Calculated properties

r²SCAN run on CrAu14Sn (Amm2) finished: shortest Au–Au distance = 2.89 Å, closest Cr–Au contact distance = 2.90 Å, closest Au–Sn contact distance = 2.91 Å
r2SCAN+rVV10 run on C6H7ClO4S (P212121) finished: electric field gradient (EFG) Vzz at sulfur nuclei = 6.65 ×10²¹ V/m², asymmetry parameter η of the S EFG tensor = 0.94, S NQCC (absolute value) = 11.2 MHz, max. NQR freq. (S) = 6.34 MHz, electric field gradient (EFG) Vzz at chlorine nuclei = 34.9 ×10²¹ V/m², asymmetry parameter η of the Cl EFG tensor = 0.10
r2SCAN+rVV10 run on Ti2AsSe2 (R-3m) finished: electric field gradient (EFG) Vzz at titanium nuclei = -1.02 ×10²¹ V/m², asymmetry parameter η of the Ti EFG tensor = 0.00, Ti NQCC (absolute value) = 6.11 MHz, max. NQR freq. (Ti) = 1.31 MHz, electric field gradient (EFG) Vzz at arsenic nuclei = -3.06 ×10²¹ V/m², asymmetry parameter η of the As EFG tensor = 0.00
r2SCAN + SOC run on BaAsS3 (P21/c), holes finished: thermopower at 900 K for a doping level of 1e+18 cm⁻³ = 775 μV K⁻¹, thermopower at 900 K for a doping level of 1e+19 cm⁻³ = 577 μV K⁻¹, thermopower at 900 K for a doping level of 1e+20 cm⁻³ = 378 μV K⁻¹, thermopower at 900 K for a doping level of 1e+21 cm⁻³ = 177 μV K⁻¹